{"formula": "CaPdSeO6", "sg": "P312, no. 149", "case": "absolute temperature 300 K", "xc": "r2SCAN", "lattice thermal conductivity within one 100 nm grain (a) [W/(m K)]": 12, "lattice thermal conductivity within one 100 nm grain (b) [W/(m K)]": 12, "lattice thermal conductivity within one 100 nm grain (c) [W/(m K)]": 4.0}
{"formula": "Sc3IrGa3Si2", "sg": "P-62m, no. 189", "xc": "r2SCAN", "states at the Fermi level per eV per atom of its element (Sc 3d)": 0.45, "states at the Fermi level per eV per atom of its element (Ir 5d)": 0.17, "states at the Fermi level per eV per atom of its element (Ga 4s)": 0.011, "states at the Fermi level per eV per atom of its element (Ga 4p)": 0.11, "states at the Fermi level per eV per atom of its element (Si 3p)": 0.060}
{"formula": "La2Fe3Si5", "sg": "Ibam, no. 72", "xc": "r2SCAN", "formation energy [eV per atom]": -0.47}
{"formula": "Gd4Fe3ReSi4", "sg": "I-42m", "xc": "MS1", "remark": "doubtful", "net magnetic moment [μB per atom]": 2.40}
{"formula": "CoPt3O8", "sg": "R-3m, no. 166", "case": "absolute temperature 300 K", "xc": "r2SCAN+rVV10", "median speed (heat carriers along the best direction) [km/s]": 3.0, "median lifetime (heat carriers along the best direction) [ps]": 46}
{"formula": "Cu2CdSnTeSe3(110) surface", "sg": "Cm, no. 8", "case": "terminated by half a plane of Cd over Te and, on the other side, terminated by half a plane of Cd over Se", "xc": "r2SCAN+rVV10", "mean surface energy [J/m²]": 0.58, "mean tensile surface stress averaged over directions [N/m]": 0.1}
{"formula": "Sc6IrGa5", "sg": "Cmmm, no. 65", "case": "Ir-193 Mossbauer data", "xc": "r2SCAN", "isomer shift against Ir metal (Ir) [mm/s]": 1.38}
{"formula": "Ti3Pd2Al2", "sg": "R-3m, no. 166", "xc": "r2SCAN", "bulk modulus [GPa]": 131}
{"formula": "Na2LiSrBr5", "sg": "Cmc2_1, no. 36", "xc": "r2SCAN+rVV10", "energy above hull [meV/atom]": 77, "cohesive energy [eV/atom]": 3.39, "density [g/cm³]": 3.41}
{"formula": "Ba2TiSi2O8", "sg": "P4bm, no. 100", "xc": "r2SCAN+U, of the electrons alone, at long wavelengths", "birefringence": 0.023, "refractive index": 1.774, "experiment": "size of the birefringence 0.01 (fresnoite, single crystal, at 589 nm, synthetic), refractive index 1.775 (fresnoite)"}
{"formula": "Ti2NiB2", "sg": "P4/mbm", "xc": "r2SCAN", "interband ε2 (3 eV)": 16, "interband ε2 (5 eV)": 9.9}
{"formula": "chalcopyrite CuAlTe2(110)/cubic CdS(110) junction", "xc": "r2SCAN+rVV10 with dielectric-dependent hybrid r2SCAN band edges", "valence offset (film less substrate) [eV]": 1.80}